First-principles data

* cubic Cs2TlFeF6 (space group Fm-3m, #225): SevenNet-0 (machine-learned potential) unit cell volume (40 atoms) 828.9 Å³
* zinc-blende InP (space group F-43m): DFT (PBEsol) volume of the conventional unit cell 203.4 Å³, number of atoms in the cell 8
* monoclinic Rb2(OH)2·H2O (space group Cm, #8): r2SCAN+rVV10 volume of the unit cell 457.9 Å³, number of atoms in the cell 36
* PbGeSi10 (space group Cm): PET-OMat-S (machine-learned potential) volume of the unit cell (24 atoms) 528.9 Å³, volume per atom 22.04 Å³
* cubic Na3TeF (space group Pm-3m, #221): DFT (PBEsol) cell volume V 101.6 Å³, number of formula units Z 1
* Pr2Rh3Ge (space group R-3m): r2SCAN+rVV10 cell volume V (hexagonal axes, 18 atoms) 333.7 Å³, volume per atom 18.54 Å³
* rhombohedral InSiTe3 (space group R-3, #148): hybrid DFT (HSE06) conventional cell volume (hexagonal axes) 1024 Å³, number of formula units Z 6
* orthorhombic TeS2 (space group Fdd2, #43): PET-OMat-S (machine-learned potential) volume of the conventional unit cell 686.6 Å³, number of atoms in the cell 24
* triclinic PbHgZn2Te2Se2 (space group P1, #1): MACE-MPA-0 (machine-learned potential) conventional cell volume 252.3 Å³, number of atoms in the cell 8
* cubic NiV2 (space group Fm-3m, #225): DFT (PBEsol) volume of the unit cell 167.6 Å³, number of formula units Z 4
* trigonal BaRuV2O8 (space group P-3, #147): DFT (r2SCAN) unit cell volume 179.3 Å³, number of atoms in the cell 12, volume per atom 14.94 Å³
* trigonal Ti2NbH7 (space group P-3m1, #164): DFT (r2SCAN) volume of the conventional unit cell (Z = 1) 67.20 Å³, volume per atom 6.720 Å³
* monoclinic MgSbS2Br (space group C2/m, #12): hybrid DFT (HSE06) unit cell volume (Z = 4) 478.3 Å³
* PbNd6Ge2S14 (space group P3): DFT (r2SCAN) unit-cell volume 539.4 Å³, number of atoms in the cell 23
* tetragonal Sc2Ag2CrW3O16 (space group P-4m2, #115): hybrid DFT (HSE06) unit cell volume (24 atoms) 325.7 Å³, volume per atom 13.57 Å³
* W3Fe4Ga (space group Pmmm): DFT (PBEsol) (remark: doubtful) volume of the unit cell 101.9 Å³, number of formula units Z 1
* orthorhombic SrTaNiAs2 (space group F222, #22): MACE-MPA-0 (machine-learned potential) conventional cell volume 426.7 Å³, number of atoms in the cell 20
* orthorhombic V2AlSn2 (space group Cmce, #64): DFT (PBE) unit cell volume 716.8 Å³, number of formula units Z 8, volume per atom 17.92 Å³
* CoCu (space group P2/m): SevenNet-l3i5 (machine-learned potential) cell volume 68.32 Å³, number of formula units Z 3
* Ti2Os3P2 (space group R3m): PET-OMat-S (machine-learned potential) cell volume (hexagonal axes) 311.2 Å³, number of atoms in the cell 21
* trigonal Sr2In6Pb (space group P-3m1, #164): DFT (PBEsol) unit cell volume 257.2 Å³, number of atoms in the cell 9
* rhombohedral ordered AlP0.5Sb0.5 (space group R3m, #160): MS-B86bl unit cell volume (hexagonal axes) 302.2 Å³, number of atoms in the cell 12, volume per atom 25.18 Å³
* monoclinic Sn5Ge3O8 (space group Cm, #8): DFT-LDA cell volume V 502.2 Å³, number of formula units Z 2
* cubic Pd2AuIn (space group Fm-3m, #225): vdW-DF-cx volume of the unit cell (16 atoms) 266.8 Å³